Within r2SCAN+rVV10, a Co₂Si(101)/MgF₂(110) junction is found to have a closest atomic contact across the interface of 1.82 Å and an interface dipole of 0.41 eV.
a Ca₄Sb₂O(001)/Si(111) junction, coincidence cell 3 was studied in r2SCAN+rVV10, where its closest atomic contact across the interface equals 2.73 Å.